Computed values

According to r²SCAN + SOC, Sc4Co2RuGa [R-3m, #166] has a m_orb(Co) for M ∥ [0.50 1 0.20] of 0.052 Bohr magnetons, a cobalt orbital moment m_orb for S ∥ a of 0.052 Bohr magnetons and a ruthenium orbital moment m_orb for S ∥ a of 0.002 Bohr magnetons.

According to r²SCAN, Ca2YbSbO6 [Pc, #7] has an effective DOS Nv (T = 300 K) of 2.7e+20 per cm³, an E(VB) − E(VB−1) in the spin channel of the valence-band maximum of 0.00 eV and a separation of the valence-band edges of the two spin channels of 0.22 eV.

At the r²SCAN level, YScAu4 [P4/mmm, #123] shows a superconducting Tc (mu* = 0.10) of 0.00 K and a superconducting Tc (mu* = 0.16) of 0.00 K.

According to r²SCAN+rVV10, ordered ScI0.5Br1.5 [C2/m, #12] has a heat of formation of -1.64 eV/atom.

At the r²SCAN level, LaGa [Pm-3m] shows a dip position in the reflection spectrum of 630 nm and a reflectivity at the dip of 58 %.

At the GGA-PBEsol level, CdZn4SeTe4 [R3m, #160] shows a calculated direct band gap of 0.344 eV.

At the r²SCAN level, the PdGaF6 (010) surface [P-1, #2] (film 11.2 angstroms in thickness) shows a work function of 9.11 eV.

At the r²SCAN level, LaInAl [P-6m2, #187] shows a Bader volume averaged over La sites of 25.7 Å^3, a Bader volume averaged over In sites of 36.3 Å^3 and a Bader volume averaged over Al sites of 20.6 Å^3.

According to r²SCAN, CaMg2Ga2N4 [Cm] has an rms displacement of Ca along the a axis at 298 K of 0.085 Å, a square root of the b-axis mean-square displacement of Ca at 298 K of 0.092 Å, a √⟨u_c²⟩ of Ca at 298 K of 0.079 Å, an rms displacement of Mg along the a axis at 298 K of 0.076 Å, a square root of the b-axis mean-square displacement of Mg at 298 K of 0.070 Å and a √⟨u_c²⟩ of Mg at 298 K of 0.075 Å.

At the LDA level, ordered SrS0.5Se0.5 [R-3m, #166] shows an energy difference ΔE with respect to the P4/mmm phase of -9.27 meV atom⁻¹.

At the r²SCAN+rVV10 level, LuVBi2 [P21/m] shows a heat of formation of -0.42 eV/atom.

According to HSE06 + SOC, holes in HfZrO4 [I41/a] has a thermopower at 900 K for a doping level of 1e+18 cm⁻³ of 899 μV K⁻¹, a thermopower at 900 K for a doping level of 1e+19 cm⁻³ of 701 μV K⁻¹, a thermopower at 900 K for a doping level of 1e+20 cm⁻³ of 502 μV K⁻¹ and a thermopower at 900 K for a doping level of 1e+21 cm⁻³ of 305 μV K⁻¹.